Simulation summary

Compound	Symmetry	Case	Theory	Result
Ti2NbCo6Ni3	R3m	+0.5% (11-20) biaxial strain	PBEsol	D(E) averaged from about 0.4 eV below to about 0.4 eV above EF 1.138 states/eV per atom; total energy per atom referenced to zero strain 0.795 meV per atom; mean in-plane normal stress in the tension-positive convention 2.175 GPa
Sn7Pb7Si2	P3m1	-	r2SCAN	D(E) averaged from about 0.4 eV below to about 0.4 eV above EF 0.200 states/eV per atom
Ti3Zn2Cd	Cmmm	-	LDA	D(E) averaged from about 0.4 eV below to about 0.4 eV above EF 1.102 states/eV per atom; largest single-site spin moment (m_max) 0.000 μB
Fe3CoPd2Ni6	P4mm	+1% (110) biaxial strain	HSE06	D(E) averaged from about 0.4 eV below to about 0.4 eV above EF 0.278 states/eV per atom; spin polarisation near the Fermi level -24.53 %; largest single-site spin moment (m_max) 3.572 μB
Hf2Zr2Al3	Cmmm	neutral C interstitial, 28-atom cell	LAK	D(E) averaged from about 0.4 eV below to about 0.4 eV above EF 0.511 states/eV per atom
Zr3Ni2Si4	C2/m	Zr-site Hf (Hf_{Zr}) (13-fold site), 1 out of 9	HISS	D(E) averaged from about 0.4 eV below to about 0.4 eV above EF 0.260 states/eV per atom
khatyrkite (Al2Cu)	-	Al-site Ni (Ni_{Al}), 3.12% Ni substitution	r2SCAN	D(E) averaged from about 0.4 eV below to about 0.4 eV above EF 0.328 states/eV per atom
V4Mo2MnFe	Pmm2	-	PBEsol	D(E) averaged from about 0.4 eV below to about 0.4 eV above EF 0.742 states/eV per atom
TiAg3	P63/mmc	-	LAK	D(E) averaged from about 0.4 eV below to about 0.4 eV above EF 0.778 states/eV per atom; spin polarisation near the Fermi level 33.70 %; largest single-site spin moment (m_max) 1.174 μB
Pd3S8	R-3	-	PBEsol	D(E) averaged from about 0.4 eV below to about 0.4 eV above EF 0.483 states/eV per atom
NbTa5Mo6	Immm	-	BEEF-vdW	D(E) averaged from about 0.4 eV below to about 0.4 eV above EF 0.760 states/eV per atom
Y2AgGe2	P4/mbm	-	PBEsol	D(E) averaged from about 0.4 eV below to about 0.4 eV above EF 0.455 states/eV per atom